Simulation summary

| Crystal | Space group | Case | Method | Remark | Result |
|---|---|---|---|---|---|
| L10 AuCu | No. 123 | [001] axis strained uniaxially by -2.4% | WC | doubtful | Fermi-surface average of v_F 9.407 10⁵ m/s |
| MnAl12 | Im-3 | - | r²SCAN | - | avg. Bader vol. (Mn) 20.6 Å3; avg. Bader vol. (Al) 15.6 Å3 |
| Sc4RuRh2 | No. 166 | 99Ru Mössbauer effect | r²SCAN | - | isomeric shift of ruthenium referred to Ru metal -0.12 mm/s; quadrupole coupling eQV_zz at the Ru site 0.13 mm/s; principal component of the electric field gradient at the ruthenium site 1.74 ×10²¹ V/m²; ruthenium electric field gradient (EFG) asymmetry parameter 0.00 |
| Mn2Rh3Pt3 | No. 47 | - | r²SCAN | - | principal component of the electric field gradient at the manganese site -0.70 ×10²¹ V/m²; manganese electric field gradient (EFG) asymmetry parameter 0.01; unsigned quadrupole coupling constant (QCC) of Mn 5.55 MHz; frequency of the uppermost Mn NQR line 1.66 MHz |
| Cu3MgCo4O12 | No. 204 | - | r2SCAN+U | - | principal component of the electric field gradient at the copper site -12.3 ×10²¹ V/m²; copper electric field gradient (EFG) asymmetry parameter 0.28; unsigned quadrupole coupling constant (QCC) of Cu 65.2 MHz; frequency of the uppermost Cu NQR line 33.0 MHz; principal component of the electric field gradient at the magnesium site 0.06 ×10²¹ V/m²; magnesium electric field gradient (EFG) asymmetry parameter 0.10 |
| Rh2S3 | No. 167 | - | r²SCAN | - | elastic constant C11 259 GPa; elastic constant C12 107 GPa; elastic constant C13 116 GPa; elastic constant C33 198 GPa; elastic constant C44 112 GPa; elastic constant C14 -17.1 GPa |
| Ca2Bi2Se5 | No. 164 | Vac_Se defect, 2d (1/3, 2/3, z) with z = 0.41 | r2SCAN+rVV10 with HSE06 band edges | - | number of unpaired electrons (q = +2) 0.00; number of unpaired electrons (q = +1) 1; number of unpaired electrons (q = 0) 0.00; number of unpaired electrons (q = -2) 0.00 |
| HfTaV4 | F-43m | - | r²SCAN | - | N(E_F) 1.48 per eV per atom |
| Ca3Ag2Zn4 | No. 12 | - | r²SCAN | - | interband imaginary permittivity ε″ at 0.5 eV 97; interband imaginary permittivity ε″ at 0.75 eV 58; interband imaginary permittivity ε″ at 1 eV 31; interband imaginary permittivity ε″ at 1.25 eV 18; interband imaginary permittivity ε″ at 1.5 eV 14; interband imaginary permittivity ε″ at 2 eV 10 |
| Tl2ZnSiSe4 | No. 121 | - | r2SCAN+rVV10 | - | effective mass of electrons in the (001) plane 0.46 m_0; electron effective mass along [001] 0.21 m_0 |
| ZrCo2SiB | No. 107 | - | r²SCAN | metallic, and in good metals electrons carry most of the heat | electronic contribution to the thermal conductivity at 300 K (Wiedemann–Franz law) 40 W/mK; bulk-to-shear modulus ratio 1.55; v_l 7.63 km s⁻¹; transverse elastic wave velocity v_t 4.49 km s⁻¹; average speed of sound 4.98 km s⁻¹; T_Debye 653 K; κ_L,min 1.8 W/mK |
| W5Sb4 | I4/m | - | r²SCAN | - | ρλ figure of merit along the worst transport axis 27.1 ×10⁻¹⁶ Ω m² |